compound, space group, case, functional, remark, result
CsTcO4, "Pnma, #62", mobile electrons, HSE06 with spin–orbit coupling, "The electrons are so heavy that they may hop rather than move in bands, which the calculation assumes", 600 K Seebeck coefficient when doped to 1e+18 carriers per cubic centimeter -801 μV K⁻¹; 600 K Seebeck coefficient when doped to 1e+19 carriers per cubic centimeter -602 μV K⁻¹; 600 K Seebeck coefficient when doped to 1e+20 carriers per cubic centimeter -405 μV K⁻¹; 600 K Seebeck coefficient when doped to 1e+21 carriers per cubic centimeter -215 μV K⁻¹
SrAs2O6, "P6_3/mcm, #193", mobile electrons, HSE06 with spin–orbit coupling, -, 600 K Seebeck coefficient when doped to 1e+18 carriers per cubic centimeter -486 μV K⁻¹; 600 K Seebeck coefficient when doped to 1e+19 carriers per cubic centimeter -291 μV K⁻¹; 600 K Seebeck coefficient when doped to 1e+20 carriers per cubic centimeter -122 μV K⁻¹
SbAs3Se6, P21/m, electrons, HSE06 with spin–orbit coupling, -, 600 K Seebeck coefficient when doped to 1e+18 carriers per cubic centimeter -504 μV K⁻¹; 600 K Seebeck coefficient when doped to 1e+19 carriers per cubic centimeter -307 μV K⁻¹; 600 K Seebeck coefficient when doped to 1e+20 carriers per cubic centimeter -121 μV K⁻¹; 600 K Seebeck coefficient when doped to 1e+21 carriers per cubic centimeter -38 μV K⁻¹
AgNb(PO4)2, "C2/m, #12", mobile electrons, r2SCAN with spin–orbit coupling, -, 600 K Seebeck coefficient when doped to 1e+18 carriers per cubic centimeter -715 μV K⁻¹; 600 K Seebeck coefficient when doped to 1e+19 carriers per cubic centimeter -517 μV K⁻¹; 600 K Seebeck coefficient when doped to 1e+20 carriers per cubic centimeter -321 μV K⁻¹; 600 K Seebeck coefficient when doped to 1e+21 carriers per cubic centimeter -140 μV K⁻¹
half-Heusler HoPtSb, -, mobile electrons, r2SCAN with spin–orbit coupling, "The undoped crystal's own electrons and holes change the coefficient by 10 μV/K or more up to 10¹⁸ per cm³ at 600 K and up to 10¹⁹ at 900 K, and the second set's often at heavier doping and lower temperature too. Those values hang on the gap, and on giving electrons and holes the same relaxation time. In the DFT code and without spin-orbit coupling, HSE06 gives these bands a gap of 0.74 eV", 600 K Seebeck coefficient when doped to 1e+18 carriers per cubic centimeter -137 μV K⁻¹; 600 K Seebeck coefficient when doped to 1e+19 carriers per cubic centimeter -218 μV K⁻¹; 600 K Seebeck coefficient when doped to 1e+20 carriers per cubic centimeter -219 μV K⁻¹; 600 K Seebeck coefficient when doped to 1e+21 carriers per cubic centimeter -126 μV K⁻¹
CuAu-ordered CuInS2, P-4m2, holes, HSE06 with spin–orbit coupling, -, 600 K Seebeck coefficient when doped to 1e+18 carriers per cubic centimeter 684 μV K⁻¹; 600 K Seebeck coefficient when doped to 1e+19 carriers per cubic centimeter 486 μV K⁻¹; 600 K Seebeck coefficient when doped to 1e+20 carriers per cubic centimeter 292 μV K⁻¹; 600 K Seebeck coefficient when doped to 1e+21 carriers per cubic centimeter 119 μV K⁻¹
Ba6PtS5, "C2/m, #12", mobile electrons, HSE06 with spin–orbit coupling, -, 600 K Seebeck coefficient when doped to 1e+18 carriers per cubic centimeter -739 μV K⁻¹; 600 K Seebeck coefficient when doped to 1e+19 carriers per cubic centimeter -541 μV K⁻¹; 600 K Seebeck coefficient when doped to 1e+20 carriers per cubic centimeter -342 μV K⁻¹; 600 K Seebeck coefficient when doped to 1e+21 carriers per cubic centimeter -139 μV K⁻¹
LaYCu2O2Te2, "P4mm, #99", mobile electrons, r2SCAN with spin–orbit coupling, -, 600 K Seebeck coefficient when doped to 1e+18 carriers per cubic centimeter -636 μV K⁻¹; 600 K Seebeck coefficient when doped to 1e+19 carriers per cubic centimeter -438 μV K⁻¹; 600 K Seebeck coefficient when doped to 1e+20 carriers per cubic centimeter -243 μV K⁻¹; 600 K Seebeck coefficient when doped to 1e+21 carriers per cubic centimeter -84 μV K⁻¹
CsTeF5, "Pnma, #62", mobile electrons, HSE06 with spin–orbit coupling, -, 600 K Seebeck coefficient when doped to 1e+18 carriers per cubic centimeter -592 μV K⁻¹; 600 K Seebeck coefficient when doped to 1e+19 carriers per cubic centimeter -395 μV K⁻¹; 600 K Seebeck coefficient when doped to 1e+20 carriers per cubic centimeter -206 μV K⁻¹; 600 K Seebeck coefficient when doped to 1e+21 carriers per cubic centimeter -58 μV K⁻¹
Cu2CdSiTeS3, Cm, electrons, r2SCAN with spin–orbit coupling, -, 600 K Seebeck coefficient when doped to 1e+18 carriers per cubic centimeter -392 μV K⁻¹; 600 K Seebeck coefficient when doped to 1e+19 carriers per cubic centimeter -207 μV K⁻¹; 600 K Seebeck coefficient when doped to 1e+20 carriers per cubic centimeter -96 μV K⁻¹
Al2SiO, I-42d, electrons, r2SCAN with spin–orbit coupling, "The undoped crystal's own electrons and holes change the coefficient by 10 μV/K or more up to 10²⁰ per cm³ at 300 K, up to 10²⁰ at 600 K and up to 10²⁰ at 900 K, and the second set's often at heavier doping and lower temperature too. Those values, of which some even have their sign reversed, hang on the overlap, and on giving electrons and holes the same relaxation time. r2SCAN can close a real gap. HSE06 gives these bands no gap", 600 K Seebeck coefficient when doped to 1e+18 carriers per cubic centimeter 26 μV K⁻¹; 600 K Seebeck coefficient when doped to 1e+19 carriers per cubic centimeter 25 μV K⁻¹; 600 K Seebeck coefficient when doped to 1e+20 carriers per cubic centimeter 14 μV K⁻¹; 600 K Seebeck coefficient when doped to 1e+21 carriers per cubic centimeter -31 μV K⁻¹
KNa2BN2, I4/mmm, holes, r2SCAN with spin–orbit coupling, -, 600 K Seebeck coefficient when doped to 1e+18 carriers per cubic centimeter 826 μV K⁻¹; 600 K Seebeck coefficient when doped to 1e+19 carriers per cubic centimeter 628 μV K⁻¹; 600 K Seebeck coefficient when doped to 1e+20 carriers per cubic centimeter 429 μV K⁻¹; 600 K Seebeck coefficient when doped to 1e+21 carriers per cubic centimeter 232 μV K⁻¹
InCl3, C2/m, electrons, HSE06 with spin–orbit coupling, -, 600 K Seebeck coefficient when doped to 1e+18 carriers per cubic centimeter -500 μV K⁻¹; 600 K Seebeck coefficient when doped to 1e+19 carriers per cubic centimeter -305 μV K⁻¹; 600 K Seebeck coefficient when doped to 1e+20 carriers per cubic centimeter -133 μV K⁻¹; 600 K Seebeck coefficient when doped to 1e+21 carriers per cubic centimeter -66 μV K⁻¹
AlN, "R3m, #160", hole-type charge carriers, r2SCAN with spin–orbit coupling, -, 600 K Seebeck coefficient when doped to 1e+18 carriers per cubic centimeter 764 μV K⁻¹; 600 K Seebeck coefficient when doped to 1e+19 carriers per cubic centimeter 566 μV K⁻¹; 600 K Seebeck coefficient when doped to 1e+20 carriers per cubic centimeter 371 μV K⁻¹; 600 K Seebeck coefficient when doped to 1e+21 carriers per cubic centimeter 194 μV K⁻¹
L12 YAl3, -, hole-type charge carriers, r2SCAN with spin–orbit coupling, "The undoped crystal's own electrons and holes change the coefficient by 10 μV/K or more up to 10²¹ per cm³ at 300 K, up to 10²¹ at 600 K and up to 10²¹ at 900 K, and the second set's often at heavier doping and lower temperature too. Those values, of which some even have their sign reversed, hang on the overlap, and on giving electrons and holes the same relaxation time. r2SCAN can close a real gap. HSE06 gives these bands no gap", 600 K Seebeck coefficient when doped to 1e+18 carriers per cubic centimeter 0 μV K⁻¹; 600 K Seebeck coefficient when doped to 1e+19 carriers per cubic centimeter 0 μV K⁻¹; 600 K Seebeck coefficient when doped to 1e+20 carriers per cubic centimeter 0 μV K⁻¹; 600 K Seebeck coefficient when doped to 1e+21 carriers per cubic centimeter -1 μV K⁻¹
Hf3SiO8, "P-43m, #215", hole-type charge carriers, HSE06 with spin–orbit coupling, "The holes are so heavy that they may hop rather than move in bands, which the calculation assumes", 600 K Seebeck coefficient when doped to 1e+18 carriers per cubic centimeter 898 μV K⁻¹; 600 K Seebeck coefficient when doped to 1e+19 carriers per cubic centimeter 700 μV K⁻¹; 600 K Seebeck coefficient when doped to 1e+20 carriers per cubic centimeter 501 μV K⁻¹; 600 K Seebeck coefficient when doped to 1e+21 carriers per cubic centimeter 302 μV K⁻¹
scheelite-type SmAsO4, -, hole-type charge carriers, HSE06 hybrid DFT, -, 600 K Seebeck coefficient when doped to 1e+18 carriers per cubic centimeter 832 μV K⁻¹; 600 K Seebeck coefficient when doped to 1e+19 carriers per cubic centimeter 634 μV K⁻¹; 600 K Seebeck coefficient when doped to 1e+20 carriers per cubic centimeter 436 μV K⁻¹; 600 K Seebeck coefficient when doped to 1e+21 carriers per cubic centimeter 241 μV K⁻¹
Pb5Zr3Ti2O15, "Cmm2, #35", mobile electrons, r2SCAN with spin–orbit coupling, -, 600 K Seebeck coefficient when doped to 1e+18 carriers per cubic centimeter -657 μV K⁻¹; 600 K Seebeck coefficient when doped to 1e+19 carriers per cubic centimeter -459 μV K⁻¹; 600 K Seebeck coefficient when doped to 1e+20 carriers per cubic centimeter -263 μV K⁻¹; 600 K Seebeck coefficient when doped to 1e+21 carriers per cubic centimeter -87 μV K⁻¹
BaY2F8, "C2/m, #12", mobile electrons, r2SCAN with spin–orbit coupling, -, 600 K Seebeck coefficient when doped to 1e+18 carriers per cubic centimeter -666 μV K⁻¹; 600 K Seebeck coefficient when doped to 1e+19 carriers per cubic centimeter -468 μV K⁻¹; 600 K Seebeck coefficient when doped to 1e+20 carriers per cubic centimeter -280 μV K⁻¹; 600 K Seebeck coefficient when doped to 1e+21 carriers per cubic centimeter -132 μV K⁻¹
CaInBr3, Cmcm, holes, HSE06 with spin–orbit coupling, -, 600 K Seebeck coefficient when doped to 1e+18 carriers per cubic centimeter 646 μV K⁻¹; 600 K Seebeck coefficient when doped to 1e+19 carriers per cubic centimeter 449 μV K⁻¹; 600 K Seebeck coefficient when doped to 1e+20 carriers per cubic centimeter 257 μV K⁻¹; 600 K Seebeck coefficient when doped to 1e+21 carriers per cubic centimeter 99 μV K⁻¹
normal spinel Mg2TiO4, "Fd-3m, #227", mobile electrons, HSE06 with spin–orbit coupling, "The electrons are so heavy that they may hop rather than move in bands, which the calculation assumes", 600 K Seebeck coefficient when doped to 1e+18 carriers per cubic centimeter -903 μV K⁻¹; 600 K Seebeck coefficient when doped to 1e+19 carriers per cubic centimeter -704 μV K⁻¹; 600 K Seebeck coefficient when doped to 1e+20 carriers per cubic centimeter -506 μV K⁻¹; 600 K Seebeck coefficient when doped to 1e+21 carriers per cubic centimeter -309 μV K⁻¹
CdZnTe2, R3m, holes, HSE06 with spin–orbit coupling, -, 600 K Seebeck coefficient when doped to 1e+18 carriers per cubic centimeter 522 μV K⁻¹; 600 K Seebeck coefficient when doped to 1e+19 carriers per cubic centimeter 330 μV K⁻¹; 600 K Seebeck coefficient when doped to 1e+20 carriers per cubic centimeter 170 μV K⁻¹; 600 K Seebeck coefficient when doped to 1e+21 carriers per cubic centimeter 55 μV K⁻¹
Ba2SiP2, "P2_1/c, #14", hole-type charge carriers, HSE06 with spin–orbit coupling, -, 600 K Seebeck coefficient when doped to 1e+18 carriers per cubic centimeter 559 μV K⁻¹; 600 K Seebeck coefficient when doped to 1e+19 carriers per cubic centimeter 364 μV K⁻¹; 600 K Seebeck coefficient when doped to 1e+20 carriers per cubic centimeter 187 μV K⁻¹; 600 K Seebeck coefficient when doped to 1e+21 carriers per cubic centimeter 81 μV K⁻¹
Ca2Zn2P3, C2/m, electrons, r2SCAN with spin–orbit coupling, "The undoped crystal's own electrons and holes change the coefficient by 10 μV/K or more up to 10¹⁸ per cm³ at 600 K and up to 10¹⁹ at 900 K, and the second set's often at heavier doping and lower temperature too. Those values hang on the gap, and on giving electrons and holes the same relaxation time. r2SCAN usually makes a gap too narrow. HSE06 gives these bands a gap of 0.98 eV", 600 K Seebeck coefficient when doped to 1e+18 carriers per cubic centimeter -488 μV K⁻¹; 600 K Seebeck coefficient when doped to 1e+19 carriers per cubic centimeter -385 μV K⁻¹; 600 K Seebeck coefficient when doped to 1e+20 carriers per cubic centimeter -192 μV K⁻¹; 600 K Seebeck coefficient when doped to 1e+21 carriers per cubic centimeter -32 μV K⁻¹
CaGa2P2, P63/mmc, holes, HSE06 with spin–orbit coupling, -, 600 K Seebeck coefficient when doped to 1e+18 carriers per cubic centimeter 404 μV K⁻¹; 600 K Seebeck coefficient when doped to 1e+19 carriers per cubic centimeter 215 μV K⁻¹; 600 K Seebeck coefficient when doped to 1e+20 carriers per cubic centimeter 74 μV K⁻¹
C2H2BrN3Zn, P21/c, electrons, r2SCAN with spin–orbit coupling, -, 600 K Seebeck coefficient when doped to 1e+18 carriers per cubic centimeter -753 μV K⁻¹; 600 K Seebeck coefficient when doped to 1e+19 carriers per cubic centimeter -554 μV K⁻¹; 600 K Seebeck coefficient when doped to 1e+20 carriers per cubic centimeter -356 μV K⁻¹; 600 K Seebeck coefficient when doped to 1e+21 carriers per cubic centimeter -157 μV K⁻¹
MgInAlS4, "I-4, #82", mobile electrons, r2SCAN with spin–orbit coupling, -, 600 K Seebeck coefficient when doped to 1e+18 carriers per cubic centimeter -440 μV K⁻¹; 600 K Seebeck coefficient when doped to 1e+19 carriers per cubic centimeter -248 μV K⁻¹; 600 K Seebeck coefficient when doped to 1e+20 carriers per cubic centimeter -92 μV K⁻¹
ZrGeO4, "I4_1/amd, #141", mobile electrons, r2SCAN with spin–orbit coupling, -, 600 K Seebeck coefficient when doped to 1e+18 carriers per cubic centimeter -574 μV K⁻¹; 600 K Seebeck coefficient when doped to 1e+19 carriers per cubic centimeter -379 μV K⁻¹; 600 K Seebeck coefficient when doped to 1e+20 carriers per cubic centimeter -206 μV K⁻¹; 600 K Seebeck coefficient when doped to 1e+21 carriers per cubic centimeter -129 μV K⁻¹
Ca3B2S6, "C2/c, #15", hole-type charge carriers, r2SCAN with spin–orbit coupling, -, 600 K Seebeck coefficient when doped to 1e+18 carriers per cubic centimeter 702 μV K⁻¹; 600 K Seebeck coefficient when doped to 1e+19 carriers per cubic centimeter 503 μV K⁻¹; 600 K Seebeck coefficient when doped to 1e+20 carriers per cubic centimeter 304 μV K⁻¹; 600 K Seebeck coefficient when doped to 1e+21 carriers per cubic centimeter 109 μV K⁻¹
Ba2LaTaO6, "C2/m, #12", mobile electrons, r2SCAN with spin–orbit coupling, -, 600 K Seebeck coefficient when doped to 1e+18 carriers per cubic centimeter -684 μV K⁻¹; 600 K Seebeck coefficient when doped to 1e+19 carriers per cubic centimeter -486 μV K⁻¹; 600 K Seebeck coefficient when doped to 1e+20 carriers per cubic centimeter -291 μV K⁻¹; 600 K Seebeck coefficient when doped to 1e+21 carriers per cubic centimeter -128 μV K⁻¹
Hg2ZnS3, "Cmc2_1, #36", hole-type charge carriers, r2SCAN with spin–orbit coupling, "The undoped crystal's own electrons and holes change the coefficient by 10 μV/K or more up to 10¹⁸ per cm³ at 600 K and up to 10¹⁹ at 900 K, and the second set's often at heavier doping and lower temperature too. Those values, of which some even have their sign reversed, hang on the gap, and on giving electrons and holes the same relaxation time. r2SCAN usually makes a gap too narrow. HSE06 gives these bands a gap of 1.25 eV", 600 K Seebeck coefficient when doped to 1e+18 carriers per cubic centimeter 622 μV K⁻¹; 600 K Seebeck coefficient when doped to 1e+19 carriers per cubic centimeter 443 μV K⁻¹; 600 K Seebeck coefficient when doped to 1e+20 carriers per cubic centimeter 254 μV K⁻¹; 600 K Seebeck coefficient when doped to 1e+21 carriers per cubic centimeter 104 μV K⁻¹
Al2SbAs, "I-42d, #122", hole-type charge carriers, HSE06 with spin–orbit coupling, -, 600 K Seebeck coefficient when doped to 1e+18 carriers per cubic centimeter 575 μV K⁻¹; 600 K Seebeck coefficient when doped to 1e+19 carriers per cubic centimeter 379 μV K⁻¹; 600 K Seebeck coefficient when doped to 1e+20 carriers per cubic centimeter 199 μV K⁻¹; 600 K Seebeck coefficient when doped to 1e+21 carriers per cubic centimeter 78 μV K⁻¹